{"formula": "monoclinic Fe2Te4O11", "sg": "#14", "case": "neutral vacant Te site, Te-rich regime", "xc": "r2SCAN+U", "formation enthalpy [eV]": 5.38}
{"formula": "tetragonal Al3Zr5", "sg": "#140", "case": "under uniaxial strain of -0.75% in the [001] direction", "xc": "MACE-MPA-0 (machine-learned potential)", "E_strain [meV atom⁻¹]": 0.482, "uniaxial stress (tension positive) [GPa]": -0.982}
{"formula": "film of Al(100) on SrHCl(001)", "xc": "r2SCAN+rVV10 with HSE06 band edges", "remark": "this method failed a lab check: a barrier's change between two metals on one substrate", "E_c − E_F at the interface [eV]": 2.35, "E_F − E_v at the interface [eV]": 2.69}
{"formula": "TiRhSi", "sg": "P-62m", "xc": "DFT (r2SCAN)", "450 nm reflectance [%]": 51, "550 nm reflectance [%]": 49, "633 nm reflectance [%]": 54, "650 nm reflectance [%]": 55}
{"formula": "triclinic C7H7N13O7", "sg": "#2", "xc": "r2SCAN+rVV10", "m_h* at 3° from [1−1−1] [m0]": 1.3, "m_h* at 20° from [110] [m0]": 19, "m_h* at 8° from [1−11] [m0]": 35}
{"formula": "orthorhombic PdBa2Si3", "sg": "#25", "case": "(111) facet, sites: 2", "xc": "RPA, on RPBE's structures", "CO adsorption energy (RPA) [eV]": -0.80}
{"formula": "50MgO-50SiO2 glass (mol%)", "xc": "r2SCAN+rVV10", "remark": "a learned potential made the glass", "mass density (ρ) [g/cm^3]": 2.738, "Young's modulus (Y) [GPa]": 90.130, "mean coordination of the cations": 4.400, "average nearest-neighbor bond length [Å]": 1.846, "ΔE_f [eV atom⁻¹]": -2.981}
{"formula": "cubic Gd2CaO4", "sg": "#227", "xc": "hybrid DFT (HSE06)", "mean altermagnetic spin-splitting energy calculated with the HSE06 hybrid functional [eV]": 0.0426}
{"formula": "tetragonal Cu4Ni5Co", "sg": "#123", "case": "-2.4% [100] uniaxial strain, lateral dimensions fixed", "xc": "DFT (PBEsol)", "computed electronic band gap [eV]": 0.00}
{"formula": "tetragonal TiCu2Rb2S4", "sg": "#132", "case": "evaluated at temperature T = 300 K", "xc": "DFT (r2SCAN)", "median heat-carrier MFP [nm]": 19, "median group velocity of heat-carrying phonons [km/s]": 2.1, "median phonon scattering time for heat-carrying modes [ps]": 9.4}
{"formula": "film of WN(10-10) on hexagonal CuAlO2(10-10), fit 2", "xc": "r2SCAN+rVV10 with HSE06 band edges", "remark": "this method failed a lab check: a barrier's change between two metals on one substrate", "E_c − E_F at the interface [eV]": 1.48, "E_F − E_v at the interface [eV]": 2.02}
{"formula": "monoclinic CrMn3MgO8", "sg": "#8", "xc": "r2SCAN+U and HSE06", "C46 [GPa]": 15.9}
{"formula": "monoclinic ScAuCaSe3", "sg": "#11", "case": "hole transport", "xc": "HSE06 + SOC", "Seebeck coefficient at 600 K and a carrier concentration of 1e+18 cm⁻³ [μV K⁻¹]": 30, "Seebeck coefficient at 600 K and a carrier concentration of 1e+19 cm⁻³ [μV K⁻¹]": 212, "Seebeck coefficient at 600 K and a carrier concentration of 1e+20 cm⁻³ [μV K⁻¹]": 134, "Seebeck coefficient at 600 K and a carrier concentration of 1e+21 cm⁻³ [μV K⁻¹]": 5}
{"formula": "trigonal Al4Ga2O9", "sg": "#165", "case": "hole transport", "xc": "r2SCAN + SOC", "Seebeck coefficient at 600 K and a carrier concentration of 1e+18 cm⁻³ [μV K⁻¹]": 810, "Seebeck coefficient at 600 K and a carrier concentration of 1e+19 cm⁻³ [μV K⁻¹]": 612, "Seebeck coefficient at 600 K and a carrier concentration of 1e+20 cm⁻³ [μV K⁻¹]": 414, "Seebeck coefficient at 600 K and a carrier concentration of 1e+21 cm⁻³ [μV K⁻¹]": 219}
{"formula": "K2ThGe2O6", "sg": "C2/m", "xc": "DFT (r2SCAN)", "Th quadrupolar coupling constant C_Q (absolute value) [MHz]": 627, "highest pure quadrupole resonance frequency of thorium [MHz]": 179, "electric field gradient (EFG) V_zz at germanium nuclei [×10²¹ V/m²]": -3.52, "Ge quadrupolar asymmetry parameter η_Q": 0.23, "Ge quadrupolar coupling constant C_Q (absolute value) [MHz]": 16.7, "highest pure quadrupole resonance frequency of germanium [MHz]": 2.77}
{"formula": "monoclinic PtNiMg4S8", "sg": "#12", "case": "under uniaxial strain of -1.6% in the [100] direction", "xc": "DFT (PBEsol)", "V/N [Å³/atom]": 19.0}
{"formula": "galena (PbS)", "sg": "#225", "case": "using the r2SCAN-rVV10 relaxed structure", "xc": "CAM-B3LYP", "computed lowest direct bandgap [eV]": 3.13, "measured": "smallest direct gap = 0.41 eV (rocksalt, 300 K, direct)"}
{"formula": "tetragonal W7V", "sg": "#123", "xc": "PET-OMat-S (machine-learned potential)", "formation energy [eV atom⁻¹]": -0.05}
{"formula": "rhombohedral Li2RbSb", "sg": "#166", "xc": "DFT (r2SCAN)", "formation energy [eV atom⁻¹]": -0.70}
{"formula": "Mg5SeTe4", "sg": "I-4m2", "xc": "r2SCAN50", "computed electronic band gap [eV]": 5.36}
{"formula": "cubic Mn4N", "sg": "#221", "case": "under biaxial strain of +3% in the (110) plane, other dimensions fixed", "xc": "DFT-LDA", "remark": "doubtful", "electronic density of states near the Fermi level (within about 0.2 eV) [states/eV per atom]": 1.002, "spin polarization around the Fermi energy [%]": 57.36, "largest atomic spin magnetic moment [μB]": 2.908, "magnetocrystalline anisotropy K per atom (K > 0 for an easy axis) [meV atom⁻¹]": -0.008, "volumetric magnetocrystalline anisotropy K_mc (positive for easy axis, negative for easy plane) [MJ/m³]": -0.118, "orbital magnetic moment of the most magnetic element [μB]": 0.022, "measured": "Mn4N (Pm-3m): magnetic anisotropy constant = 0.1 MJ/m³ (298 K, uniaxial perpendicular Ku, film on SrTiO3(001), shape anisotropy corrected, magnetic torque); unstrained Mn4N (Pm-3m): ordered moment = 4 μB (for Mn, corner site, approximate)"}
{"formula": "monoclinic TiPbO3", "sg": "#15", "xc": "DFT (r2SCAN)", "electric field gradient (EFG) V_zz at lead nuclei [×10²¹ V/m²]": -29.5, "Pb quadrupolar asymmetry parameter η_Q": 0.26}
{"formula": "monoclinic PuLi2Na3O6", "sg": "#12", "xc": "r2SCAN+U", "magnetic moment per atom [Bohr magnetons per atom]": 0.08}
{"formula": "trigonal Sn4InNi2Au", "sg": "#164", "xc": "SOGGA", "electronic density of states near the Fermi level (within about 0.2 eV) [states/eV per atom]": 0.417}
{"formula": "trigonal CrPrTeO6", "sg": "#163", "xc": "r2SCAN+U", "hole effective mass in the ab plane [m0]": 6.1, "hole effective mass along c [m0]": 13}
{"formula": "orthorhombic WGd2O6", "sg": "#19", "case": "Gd_i diffusion, ion charge: 3, path: the easiest", "xc": "HSE06 on a learned potential's paths", "E_m [eV]": 0.52}
{"formula": "Na2AuBi", "sg": "Cmcm", "case": "holes", "xc": "r2SCAN + SOC", "remark": "The undoped crystal's own electrons and holes change the coefficient by 10 μV/K or more up to 10¹⁸ per cm³ at 300 K, up to 10¹⁹ at 600 K and up to 10²⁰ at 900 K, and the second set's often at heavier doping and lower temperature too. Those values hang on the gap, and on giving electrons and holes the same relaxation time. r2SCAN usually makes a gap too narrow. HSE06 gives these bands a gap of 0.39 eV", "Seebeck coefficient at 600 K and a carrier concentration of 1e+18 cm⁻³ [μV K⁻¹]": 75, "Seebeck coefficient at 600 K and a carrier concentration of 1e+19 cm⁻³ [μV K⁻¹]": 276, "Seebeck coefficient at 600 K and a carrier concentration of 1e+20 cm⁻³ [μV K⁻¹]": 191, "Seebeck coefficient at 600 K and a carrier concentration of 1e+21 cm⁻³ [μV K⁻¹]": 69}
{"formula": "rhombohedral BaSb2B2O7", "sg": "#155", "case": "Co-on-Sb substitution", "xc": "r2SCAN with HSE06 band edges", "no-phonon line energy for hole trapping by the defect in charge state -1 [eV]": 2.17, "relaxation energy E_rel (hole capture, initial charge -1) [eV]": 0.91, "mean phonon energy ħω for hole capture at q = -1 [meV]": 87, "classical nonradiative hole-trapping barrier (defect charge -1 before capture) [eV]": 0.44, "peak emission energy E_em for hole capture at charge -1 (if radiative) [eV]": 1.26, "300 K emission peak width (FWHM) for capture of a VBM hole by the -1 charge state [eV]": 0.68}
{"formula": "tetragonal Al2CuRh", "sg": "#123", "xc": "DFT (r2SCAN)", "electric field gradient (EFG) V_zz at aluminum nuclei [×10²¹ V/m²]": -1.48, "Al quadrupolar asymmetry parameter η_Q": 0.69, "Al quadrupolar coupling constant C_Q (absolute value) [MHz]": 5.25, "highest pure quadrupole resonance frequency of aluminum [MHz]": 1.46}
{"formula": "tetragonal AgPdHf4", "sg": "#123", "xc": "r2SCAN+rVV10", "K_0 [GPa]": 136}
{"formula": "tetragonal Pa2Ac3N5S2", "sg": "#139", "xc": "DFT (r2SCAN)", "n-type DOS effective mass [m0]": 0.46, "effective conduction band density of states (300 K) [cm⁻³]": 7.8e+18, "energy separation to the next conduction band [eV]": 0.62, "effective hole mass [m0]": 0.77, "hole DOS effective mass [m0]": 2.8, "effective density of states at the valence band edge at 300 K [cm⁻³]": 1.2e+20}
{"formula": "monoclinic ordered In2S2.5Te0.5", "sg": "#12", "xc": "hybrid DFT (HSE06)", "computed electronic band gap [eV]": 0.22}